Simulation summary

We ran LDA on CdI2-type magnesium dibromide and found that its volume of the conventional unit cell (Z = 1) is 75.57 Å³ and its volume per atom is 25.19 Å³.

When In3P2 [Cm] is calculated with r2SCAN+rVV10, the unit cell volume (40 atoms) is 1044 Å³.

When phosphoric anhydride [P21] is calculated with r2SCAN+rVV10, the cell volume (14 atoms) is 188.2 Å³ and the volume per atom is 13.44 Å³.

We ran r2SCAN on CaY2O4 [Fd-3m] and found that its cell volume V is 884.8 Å³ and its number of atoms in the cell is 56.